DFT results

Compound & Symmetry & expt. & Functional & Result \\
\hline
Ru4Rh3Pt2 & C2/m & - & r2SCAN meta-GGA & mean atoms-in-molecules (AIM) basin volume for Ru 13.3 Å^3; mean atoms-in-molecules (AIM) basin volume for Rh 13.7 Å^3; mean atoms-in-molecules (AIM) basin volume for Pt 15.7 Å^3 \\
Ba2Sr5Zn & Pbam & - & r2SCAN meta-GGA & density of states at the Fermi level 0.73 per eV per atom \\
Co3Rh4 & I4/mmm & - & r2SCAN meta-GGA & volume 12.8 Å³/atom \\
InP3O9 (indium metaphosphate) & Cc & InP3O9 (phase not stated): band gap = 5.6 eV & HSE06 hybrid DFT & computed E_g (direct) 6.62 eV; computed band gap including spin-orbit coupling 6.62 eV \\